## orthorhombic Sb$_2$S$_3$(100) on a hexagonal BN(0001) substrate
r2SCAN+rVV10 results
interfacial work of separation: 0.242 J/m²
shortest interatomic distance across the interface: 3.09 Å
interface dipole barrier: 0.180 eV

## fcc Au(110) on a rhombohedral KErS$_2$(10$\bar{1}$4) substrate
r2SCAN+rVV10 results
remark: this method failed a lab check: work of separation
interfacial work of separation: 1.08 J/m²

## trigonal SrMg$_2$As$_2$(0001) on a rhombohedral YOF(0001) substrate
r2SCAN+rVV10 results
interfacial work of separation: 0.453 J/m²
shortest interatomic distance across the interface: 2.10 Å
interface dipole barrier: 1.11 eV

## ilmenite-type CaSnO$_3$(01$\bar{1}$2) on a hexagonal Ba$_4$Ta$_2$O$_9$(0001) substrate
r2SCAN+rVV10 results
interfacial work of separation: 1.03 J/m²
shortest interatomic distance across the interface: 2.30 Å
interface dipole barrier: 1.99 eV